{"compound": "a-(Ta₂O₅)₀.₃₇(ZrO₂)₀.₆₃", "method": "r2SCAN+rVV10", "remark": "a learned potential made the glass; this method failed its lab check; its conductivities tend to be low", "Allen-Feldman thermal conductivity at 100 K [W/m·K]": 0.422, "Allen-Feldman thermal conductivity at 150 K [W/m·K]": 0.587, "Allen-Feldman thermal conductivity at 200 K [W/m·K]": 0.709, "Allen-Feldman thermal conductivity at 250 K [W/m·K]": 0.796, "Allen-Feldman thermal conductivity at 400 K [W/m·K]": 0.941, "Allen-Feldman thermal conductivity at 500 K [W/m·K]": 0.987}
{"compound": "melt-quenched amorphous BiHfTaOx (Bi:Hf:Ta = 58:24:18)", "method": "r2SCAN+rVV10", "remark": "a learned potential made the glass; this method failed its lab check; its conductivities tend to be low", "Allen-Feldman thermal conductivity at 600 K [W/m·K]": 0.688}
{"compound": "a-Zr₀.₆La₀.₄O₁.₀₉₆N₀.₄₇", "method": "r2SCAN+rVV10", "remark": "a learned potential made the glass; this method failed its lab check; its conductivities tend to be low", "Allen-Feldman thermal conductivity at 100 K [W/m·K]": 0.414, "Allen-Feldman thermal conductivity at 150 K [W/m·K]": 0.563, "Allen-Feldman thermal conductivity at 200 K [W/m·K]": 0.667, "Allen-Feldman thermal conductivity at 250 K [W/m·K]": 0.738, "Allen-Feldman thermal conductivity at 400 K [W/m·K]": 0.845, "Allen-Feldman thermal conductivity at 500 K [W/m·K]": 0.876}
{"compound": "amorphous Ge30P10Se42Te18", "method": "r2SCAN+rVV10", "remark": "a learned potential made the glass; this method failed its lab check; its conductivities tend to be low", "Allen-Feldman thermal conductivity at 100 K [W/m·K]": 0.135, "Allen-Feldman thermal conductivity at 150 K [W/m·K]": 0.142, "Allen-Feldman thermal conductivity at 200 K [W/m·K]": 0.145, "Allen-Feldman thermal conductivity at 250 K [W/m·K]": 0.147, "Allen-Feldman thermal conductivity at 400 K [W/m·K]": 0.149, "Allen-Feldman thermal conductivity at 500 K [W/m·K]": 0.149}
{"compound": "a-(Al₂O₃)₀.₅₉₁(La₂O₃)₀.₂₂₇(SrO)₀.₁₈₂", "method": "r2SCAN+rVV10", "remark": "a learned potential made the glass; this method failed its lab check; its conductivities tend to be low", "Allen-Feldman thermal conductivity at 600 K [W/m·K]": 1.00}
{"compound": "amorphous Hf60Y40 oxide", "method": "r2SCAN+rVV10", "remark": "a learned potential made the glass; this method failed its lab check; its conductivities tend to be low", "Allen-Feldman thermal conductivity at 600 K [W/m·K]": 0.986}
{"compound": "a-Ge₃₂As₃₂Se₃₆ (at.%)", "method": "r2SCAN+rVV10", "remark": "a learned potential made the glass; this method failed its lab check; its conductivities tend to be low", "Allen-Feldman thermal conductivity at 600 K [W/m·K]": 0.186}
{"compound": "amorphous C53H47 at 1.506 g/cm³", "method": "r2SCAN+rVV10", "remark": "a learned potential made the glass; this method failed its lab check; its conductivities tend to be low", "Allen-Feldman thermal conductivity at 600 K [W/m·K]": 0.858}
{"compound": "a-(HfO₂)₀.₇₂₆(Al₂O₃)₀.₂₇₄", "method": "r2SCAN+rVV10", "remark": "a learned potential made the glass; this method failed its lab check; its conductivities tend to be low", "Allen-Feldman thermal conductivity at 100 K [W/m·K]": 0.372, "Allen-Feldman thermal conductivity at 150 K [W/m·K]": 0.547, "Allen-Feldman thermal conductivity at 200 K [W/m·K]": 0.690, "Allen-Feldman thermal conductivity at 250 K [W/m·K]": 0.799, "Allen-Feldman thermal conductivity at 400 K [W/m·K]": 0.984, "Allen-Feldman thermal conductivity at 500 K [W/m·K]": 1.04}
{"compound": "a-(Al₂O₃)₀.₃₀₇(HfO₂)₀.₅₁(SiO₂)₀.₁₈₃", "method": "r2SCAN+rVV10", "remark": "a learned potential made the glass; this method failed its lab check; its conductivities tend to be low", "Allen-Feldman thermal conductivity at 100 K [W/m·K]": 0.378, "Allen-Feldman thermal conductivity at 150 K [W/m·K]": 0.560, "Allen-Feldman thermal conductivity at 200 K [W/m·K]": 0.703, "Allen-Feldman thermal conductivity at 250 K [W/m·K]": 0.811, "Allen-Feldman thermal conductivity at 400 K [W/m·K]": 0.996, "Allen-Feldman thermal conductivity at 500 K [W/m·K]": 1.06}
{"compound": "a-Ge₁₄As₈Se₇₈ (at.%)", "method": "r2SCAN+rVV10", "remark": "a learned potential made the glass; this method failed its lab check; its conductivities tend to be low", "Allen-Feldman thermal conductivity at 100 K [W/m·K]": 0.118, "Allen-Feldman thermal conductivity at 150 K [W/m·K]": 0.124, "Allen-Feldman thermal conductivity at 200 K [W/m·K]": 0.127, "Allen-Feldman thermal conductivity at 250 K [W/m·K]": 0.128, "Allen-Feldman thermal conductivity at 400 K [W/m·K]": 0.130, "Allen-Feldman thermal conductivity at 500 K [W/m·K]": 0.130}
{"compound": "a-Hf₀.₇₈Si₀.₂₂O₀.₈N₀.₈", "method": "r2SCAN+rVV10", "remark": "a learned potential made the glass; this method failed its lab check; its conductivities tend to be low", "Allen-Feldman thermal conductivity at 100 K [W/m·K]": 0.352, "Allen-Feldman thermal conductivity at 150 K [W/m·K]": 0.478, "Allen-Feldman thermal conductivity at 200 K [W/m·K]": 0.579, "Allen-Feldman thermal conductivity at 250 K [W/m·K]": 0.655, "Allen-Feldman thermal conductivity at 400 K [W/m·K]": 0.788, "Allen-Feldman thermal conductivity at 500 K [W/m·K]": 0.832}
{"compound": "a-(SiO₂)₀.₇₆₅(Y₂O₃)₀.₂₃₅", "method": "r2SCAN+rVV10", "remark": "a learned potential made the glass; this method failed its lab check; its conductivities tend to be low", "Allen-Feldman thermal conductivity at 600 K [W/m·K]": 0.867}
{"compound": "a-Si₀.₈₇Ca₀.₁₃O₀.₈₇₇N₀.₆₆₂", "method": "r2SCAN+rVV10", "remark": "a learned potential made the glass; this method failed its lab check; its conductivities tend to be low", "Allen-Feldman thermal conductivity at 100 K [W/m·K]": 0.421, "Allen-Feldman thermal conductivity at 150 K [W/m·K]": 0.632, "Allen-Feldman thermal conductivity at 200 K [W/m·K]": 0.789, "Allen-Feldman thermal conductivity at 250 K [W/m·K]": 0.906, "Allen-Feldman thermal conductivity at 400 K [W/m·K]": 1.12, "Allen-Feldman thermal conductivity at 500 K [W/m·K]": 1.19}
{"compound": "a-Si₅₀N₃₅H₁₅ (2.273 g/cc)", "method": "r2SCAN+rVV10", "remark": "a learned potential made the glass; this method failed its lab check; its conductivities tend to be low", "Allen-Feldman thermal conductivity at 600 K [W/m·K]": 0.904}
{"compound": "amorphous Si53Ca47 oxide", "method": "r2SCAN+rVV10", "remark": "a learned potential made the glass; this method failed its lab check; its conductivities tend to be low", "Allen-Feldman thermal conductivity at 600 K [W/m·K]": 0.936}
{"compound": "a-Ge₃₅Sb₂₅S₄₀ (at.%)", "method": "r2SCAN+rVV10", "remark": "a learned potential made the glass; this method failed its lab check; its conductivities tend to be low", "Allen-Feldman thermal conductivity at 600 K [W/m·K]": 0.187}
{"compound": "a-(ZnO)₀.₅₁₃(GeO₂)₀.₂₅₆(WO₃)₀.₂₀₅(Al₂O₃)₀.₀₂₆", "method": "r2SCAN+rVV10", "remark": "a learned potential made the glass; this method failed its lab check; its conductivities tend to be low", "Allen-Feldman thermal conductivity at 600 K [W/m·K]": 0.679}
{"compound": "a-(TiO₂)₀.₆₅(HfO₂)₀.₃₅", "method": "r2SCAN+rVV10", "remark": "a learned potential made the glass; this method failed its lab check; its conductivities tend to be low", "Allen-Feldman thermal conductivity at 100 K [W/m·K]": 0.439, "Allen-Feldman thermal conductivity at 150 K [W/m·K]": 0.641, "Allen-Feldman thermal conductivity at 200 K [W/m·K]": 0.795, "Allen-Feldman thermal conductivity at 250 K [W/m·K]": 0.908, "Allen-Feldman thermal conductivity at 400 K [W/m·K]": 1.10, "Allen-Feldman thermal conductivity at 500 K [W/m·K]": 1.16}
{"compound": "a-C₈₀H₂₀ (2.310 g/cc)", "method": "r2SCAN+rVV10", "remark": "a learned potential made the glass; this method failed its lab check; its conductivities tend to be low", "Allen-Feldman thermal conductivity at 100 K [W/m·K]": 0.404, "Allen-Feldman thermal conductivity at 150 K [W/m·K]": 0.722, "Allen-Feldman thermal conductivity at 200 K [W/m·K]": 1.03, "Allen-Feldman thermal conductivity at 250 K [W/m·K]": 1.31, "Allen-Feldman thermal conductivity at 400 K [W/m·K]": 1.90, "Allen-Feldman thermal conductivity at 500 K [W/m·K]": 2.14}
{"compound": "a-As₁₅Se₈₅ (at.%)", "method": "r2SCAN+rVV10", "remark": "a learned potential made the glass; this method failed its lab check; its conductivities tend to be low", "Allen-Feldman thermal conductivity at 600 K [W/m·K]": 0.135}
{"compound": "amorphous Zr95Ti5 oxide", "method": "r2SCAN+rVV10", "remark": "a learned potential made the glass; this method failed its lab check; its conductivities tend to be low", "Allen-Feldman thermal conductivity at 100 K [W/m·K]": 0.512, "Allen-Feldman thermal conductivity at 150 K [W/m·K]": 0.744, "Allen-Feldman thermal conductivity at 200 K [W/m·K]": 0.909, "Allen-Feldman thermal conductivity at 250 K [W/m·K]": 1.02, "Allen-Feldman thermal conductivity at 400 K [W/m·K]": 1.20, "Allen-Feldman thermal conductivity at 500 K [W/m·K]": 1.25}
{"compound": "amorphous Al84Hf16 oxide", "method": "r2SCAN+rVV10", "remark": "a learned potential made the glass; this method failed its lab check; its conductivities tend to be low", "Allen-Feldman thermal conductivity at 100 K [W/m·K]": 0.441, "Allen-Feldman thermal conductivity at 150 K [W/m·K]": 0.705, "Allen-Feldman thermal conductivity at 200 K [W/m·K]": 0.916, "Allen-Feldman thermal conductivity at 250 K [W/m·K]": 1.07, "Allen-Feldman thermal conductivity at 400 K [W/m·K]": 1.35, "Allen-Feldman thermal conductivity at 500 K [W/m·K]": 1.43}
{"compound": "a-(HfO₂)₀.₉₃(TiO₂)₀.₀₇", "method": "r2SCAN+rVV10", "remark": "a learned potential made the glass; this method failed its lab check; its conductivities tend to be low", "Allen-Feldman thermal conductivity at 600 K [W/m·K]": 1.01}